Calculated properties

Task: estimate the HSE06 result for CaCeCl$_{6}$Na (space group P-31c, trigonal).
Answer: magnitude of the largest Ce magnetic moment within atomic spheres 0.98 μ_B

Task: estimate the HSE06 result for Cs2ThBr3Cl2I (space group Fmm2).
Answer: calculated E$_{g}$ 4.74 eV

Q: What does dielectric-dependent PBE0 give for a-Al$_{0.6}$Sc$_{0.4}$O$_{1.5}$ on top of GaSb (remark: a learned potential made the glass; this method failed its lab check)?
A: The calculated insulator band gap is 6.515 eV.

Q: What does HSE06 give for Al$_{4}$As$_{4}$GaInP$_{2}$ (space group Cm, monoclinic)?
A: The calculated E$_{g}$ is 2.20 eV.

Q: What does r2SCAN give for Ba$_{4}$Bi$_{3}$O$_{12}$Sr (space group Im-3m, cubic) (remark: metallic, and in good metals electrons carry most of the heat)?
A: The K/G is 1.86, the speed of sound (longitudinal) is 5.13 km/s, the speed of sound (transverse waves) is 2.87 km/s, the Debye velocity is 3.19 km/s, the Debye temperature is 372 K and the minimal lattice thermal conductivity (k$_{min}$) is 0.93 W m-1 K-1.

Q: What does r2SCAN with HSE06 band edges give for a Zn$_{\mathrm{Sn}}$ center in BaO$_{12}$Sn$_{4}$Zn$_{3}$ (space group Im-3, cubic) (in the growth environment that most promotes this defect)?
A: The defect formation energy ΔH$_{D}$,q (q = -2, E$_{F}$ = E$_{V}$) is 5.84 eV.

Task: estimate the r2SCAN+rVV10 result for Cu2HgSiTe3S (space group Cm).
Answer: volumetric mass density 6.34 g/cm^3, energy relative to competing phases 45 meV per atom and atomization energy per atom 3.25 eV atom⁻¹

Q: What does r2SCAN+rVV10 give for an Y$_{2}$GeO$_{5}$(10-1) (C2/c)/Ga$_{2}$O$_{3}$(100) (C2/m) stack?
A: The work per unit area to separate the interface into two free surfaces is 0.906 J/m², the minimum interfacial distance is 1.94 angstrom and the interface dipole Δ is -0.308 eV.

Task: estimate the r2SCAN + spin-orbit coupling result for conduction electrons in ordered Hf$_{0.75}$Zr$_{0.25}$O$_{2}$ (space group P1, triclinic).
Answer: maximum PF/τ at 300 K 12 ×10¹⁰ W/(m K² s), maximum PF/τ at 600 K 28 ×10¹⁰ W/(m K² s) and maximum PF/τ at 900 K 37 ×10¹⁰ W/(m K² s)

Q: What does r2SCAN with HSE06 band edges give for a Sb$_{\mathrm{Te}}$ center in Ag$_{2}$O$_{3}$Te (space group P2$_{1}$/c, monoclinic)?
A: The E(0/1-) - E$_{VBM}$ is 0.98 eV and the E$_{CBM}$ - E(0/1-) is 2.13 eV.

Task: estimate the r2SCAN with HSE06 band edges result for an As$_{\mathrm{Sc}}$ center in zircon-type AsO$_{4}$Sc (space group I4$_{1}$/amd, tetragonal) (remark: further charges may be stable).
Answer: number of unpaired electrons (q = +2) 0.00, number of unpaired electrons (q = +1) 1 and number of unpaired electrons (q = 0) 0.00

Q: What does r2SCAN+rVV10 give for K$_{2}$NpSe$_{6}$Y$_{2}$ (space group C2/m, monoclinic)?
A: The m$_{e}$* along b is 2.3 m₀ and the electron effective mass m$_{e}$* along the a direction is 5.7 m₀.

Task: estimate the r2SCAN result for As$_{2}$MgO$_{6}$ (space group P6$_{3}$/mcm, hexagonal) (at T = 300 K).
Answer: median mean free path of heat carriers 35 nm, median group velocity of heat-carrying phonons 4.7 km/s and median phonon scattering time for heat-carrying modes 6.5 ps

Task: estimate the r2SCAN result for ordered Hf$_{0.5}$Zr$_{0.5}$Pd$_{2}$ (space group F-43m, cubic).
Answer: formation energy -0.49 eV atom⁻¹

Q: What does r2SCAN give for Cu4CoGe2S7 (space group C2) (at 300 K)?
A: The κ$_{ph}$ is 7.9 W m-1 K-1, the isotopically pure κ$_{ph}$ is 7.9 W m-1 K-1, the lattice thermal conductivity including grain-boundary scattering (100 nm grains) is 3.1 W m-1 K-1, the thermal diffusivity α (lattice only) is 3.9 mm²/s, the volumetric specific heat at constant volume is 2.05 MJ/(m³ K) and the mode-heat-capacity-weighted average anharmonic linewidth as a percentage of frequency is 2.7.

Q: What does r2SCAN give for an Al$_{\mathrm{V}}$ center in scheelite-type O$_{4}$ScV (substitution level 1/8)?
A: The lattice parameter along the a axis is 4.858 angstrom, the cell length c is 10.60 angstrom, the average nearest-neighbor distance at the 4-coordinate dopant site is 1.784 angstrom and the atomic volume change ΔΩ/Ω$_{0}$ is 0.107 %.

Task: estimate the r2SCAN+rVV10 result for the Cu$_{2}$HgSe$_{4}$Sn (110) surface (space group Pmn2$_{1}$, orthorhombic) (outermost layer Se, subsurface Hg).
Answer: mean tensile surface stress (τ$_{11}$ + τ$_{22}$)/2 -0.1 N/m

Q: What does r2SCAN give for Cs2Ni3S4 (space group Fmmm) (at 300 K)?
A: The κ$_{L}$ along a in a single 100 nm grain is 3.6 W m-1 K-1, the lattice thermal conductivity along the b axis within a single 100 nm grain is 3.2 W m-1 K-1 and the c-axis κ$_{ph}$ within one 100 nm crystallite is 0.35 W m-1 K-1.

Task: estimate the r2SCAN+U+rVV10 result for Cl$_{6}$CoCsMn (space group C2, monoclinic).
Answer: mean atomic spin moment of cobalt including its induced spin density 3 μ_B and mean atomic spin moment of manganese including its induced spin density 4 μ_B

Task: estimate the r2SCAN result for AgMg2GaTe4 (space group I-42m).
Answer: formation energy -0.69 eV atom⁻¹

Q: What does r2SCAN + spin-orbit coupling give for BaPd2P4 (space group I4/mmm) (remark: The undoped crystal's own electrons and holes change the coefficient by 10 μV/K or more up to 10²¹ per cm³ at 300 K, up to 10²¹ at 600 K and up to 10²¹ at 900 K, and the second set's often at heavier doping and lower temperature too. Those values hang on the overlap, and on giving electrons and holes the same relaxation time. r2SCAN can close a real gap. HSE06 gives these bands no gap)?
A: The intrinsic conductivity per unit relaxation time (σ/τ) at T = 300 K is 170 ×10¹⁸ per Ω m s, the intrinsic conductivity per unit relaxation time (σ/τ) at T = 600 K is 170 ×10¹⁸ per Ω m s and the intrinsic conductivity per unit relaxation time (σ/τ) at T = 900 K is 180 ×10¹⁸ per Ω m s.

Task: estimate the r2SCAN + spin-orbit coupling result for CoHf$_{2}$Nb (space group P4/mmm, tetragonal).
Answer: orbital moment of Co for c-axis magnetisation 0.060 μ_B and orbital magnetic moment of cobalt with spins along [110] 0.066 μ_B

Task: estimate the r2SCAN+rVV10 result for Ba$_{2}$Ca$_{2}$FSb$_{2}$ (space group I4/mmm, tetragonal).
Answer: abs(C$_{Q}$) for Ca 2.32 MHz, Ca NQR frequency ν$_{NQR}$ (highest line) 0.498 MHz, antimony electric field gradient (V$_{zz}$) -0.29 ×10²¹ V/m², quadrupole asymmetry parameter for antimony 0.00, abs(C$_{Q}$) for Sb 3.86 MHz and Sb NQR frequency ν$_{NQR}$ (highest line) 1.16 MHz

Task: estimate the r2SCAN+rVV10 result for Fr5ClF4 (space group C2/m).
Answer: effective electron mass at 17° to the a* axis 0.33 m₀, m$_{e}$* along b 0.34 m₀ and electron effective mass along a direction 17° from [001] 0.35 m₀

Q: What does SevenNet-l3i5 (machine-learned potential) give for AgAuLaZn (space group R3m, rhombohedral)?
A: The C44 is 19.53 GPa, the Poisson's ratio (Hill) is 0.379, the longitudinal sound speed in the polycrystalline material is 3.214 km/s, the transverse elastic wave velocity in the polycrystal is 1.421 km/s and the θ$_{D}$^el is 168.8 K.

Q: What does r2SCAN+rVV10 give for the Ba$_{3}$P$_{2}$S$_{8}$ (10-10) surface (space group P-3m1, trigonal) (outermost layer half a plane of Ba, subsurface 2 S)?
A: The mean tensile surface stress (τ$_{11}$ + τ$_{22}$)/2 is 0.1 N/m.

Q: What does HSE06 give for Ag$_{2}$F$_{5}$Sc (space group Pnma, orthorhombic)?
A: The calculated smallest direct gap is 3.82 eV, the calculated band gap in the presence of spin-orbit coupling is 3.71 eV and the calculated minimum direct band gap with spin-orbit coupling is 3.71 eV.

Task: estimate the HSE06 result for the P$_{\mathrm{Si}}$–N$_{\mathrm{O}}$ center in zircon-type HfO$_{4}$Si.
Answer: binding energy E$_{b}$ (positive if bound) for E$_{F}$ at midgap 1.14 eV and binding energy E$_{b}$ (positive if bound) for neutral defects 5.21 eV

Task: estimate the r2SCAN+U result for a configurationally random alloy of Zn(V$_{0.75}$Al$_{0.25}$)$_{2}$O$_{4}$ (space group I4$_{1}$/a, tetragonal).
Answer: mixing enthalpy ΔH$_{mix}$ 10.5 meV per atom, interaction parameter of mixing Ω$_{mix}$ 0.197 eV per shared site and volumetric mass density 5.03 g/cm^3

Q: What does r2SCAN+U give for K$_{2}$O$_{12}$Pu$_{3}$Tl (space group R-3m, rhombohedral)?
A: The energy separation between the spin-up and spin-down valence band maxima is 0.06 eV and the onset of opposite-spin states above the bottom of the conduction band is 0.11 eV.

Q: What does r2SCAN give for CEu$_{2}$F$_{2}$N$_{2}$ (space group P-3m1, trigonal)?
A: The magnetisation μ$_{0M}$ is 1.41 T.

Q: What does r2SCAN and r2SCAN+rVV10 give for C$_{6}$H$_{5}$O$_{3}$PSn (space group Cc, monoclinic)?
A: The high-frequency relative permittivity is 3.13, the phonon contribution to the static permittivity is 1.67, the real part of the refractive index is 1.77, the n$_{max}$ − n$_{min}$ is 0.125, the sub-gap reflectivity R is 0.077 and the electronic polarizability is 18.2 Å³ per formula unit.